First-principles data

- zinc monoselenide, pair made of a Zn vacancy and Al on the Zn site: HSE (remark: shallow levels aren't counted) minimum stable charge -1 e
- rhombohedral Mg₂GaSbO₆ [R3]: HSE calculated lowest direct bandgap 5.34 eV, calculated band gap with SOC 5.14 eV, ρ 5.31 g/cm³, energy relative to competing phases -1 meV per atom
- orthorhombic Ti₂Ir₅Si [Pbam]: r²SCAN bare conduction-electron plasma energy Ep 2.74 eV, smallest principal value of unscreened ħω_p 2.15 eV, total solar absorptance of an opaque surface 44 %, visible transmittance T_vis at a film thickness of 10 nm 12 %, hyperbolic bandwidth 0.00 eV, ⟨ε2^inter⟩ (800–2500 nm) 26
- rhombohedral Ga₂Al₂P₃Sb [R3m], shear strain of +2.25% between the [0001] and [11̄00] directions: GGA-PBEsol wavenumber of the lowest-lying optical phonon at the Brillouin zone centre (negative if imaginary) 45.02 cm-1
- monoclinic Ba₂Pd₆AuSb [C2/m]: r²SCAN imaginary part of the interband dielectric function at 3 eV 10, imaginary part of the interband dielectric function at 5 eV 4.1
- orthorhombic yttrium orthoscandate [Ibca], Ni in an interstitial position: r2SCAN, against HSE06's band edges position of the defect's donor level below E_CBM 2.04 eV, acceptor ionisation energy (EA − EV) 5.16 eV, ionization energy of the deepest defect level, measured from the nearer band edge 2.57 eV
- (1 0 2) tetragonal tungstia surface [P4/ncc]: r2SCAN+U γ_surf 0.52 J m⁻²
- single-layer BiOCl on an In(101) electrode: r2SCAN+rVV10 with HSE06 band edges (remark: this method failed a lab check: a barrier's change between two contacts, against spectra) p-type SBH 3.846 eV
- tetragonal NbCoNi₂Al₄ [P4/mmm]: WC magnetic moment 0.11 Bohr magnetons per atom
- tetragonal Fe₄NiPd₁₅ [P4/mmm]: r²SCAN Drude plasma energy ħΩ_p 5.26 eV, vF,rms 4.96 ×10⁵ m/s, ρ0 × λ 12.6 ×10⁻¹⁶ Ω m², plasma frequency along the direction where it is lowest 5.19 eV, plasma frequency along the direction where it is highest 5.29 eV, resistivity scaling figure of merit ρλ for the best axis 11.5 ×10⁻¹⁶ Ω m²
- monoclinic KSmP₂S₆ [P2₁]: r²SCAN ε∞ 4.70, ionic contribution to the dielectric constant 3.45, refraction index 2.17, double refraction 0.092, reflectance in the transparent region below the gap 0.136, electronic part of the polarisability (αel) 32.2 Å³ per formula unit
- Sc4PdGa3 [P4/mmm], neutral Sc vacancy (14-fold site), 32-atom cell, from the pure elements: TM (remark: doubtful: it includes the strain energy of another functional's geometry) E_f 2.31 eV